DFT results

DFT (PBEsol) run on Ti6Sn2O (P-3m1, #164) finished: lowest optical phonon at the zone centre (negative if imaginary) = 99.08 cm⁻¹
r2SCAN meta-GGA run on LaZr2CoIr (Cmcm, #63) finished: lowest optical phonon at the zone centre (negative if imaginary) = 36.89 cm⁻¹
HSE06 hybrid DFT run on MoSi (P4/nmm, #129) finished: lowest optical phonon at the zone centre (negative if imaginary) = 231.5 cm⁻¹
PET-MAD-S 1.6 (machine-learned potential) run on Ag2Na3H5 (C2/m, #12) finished: lowest optical phonon at the zone centre (negative if imaginary) = -513.2 cm⁻¹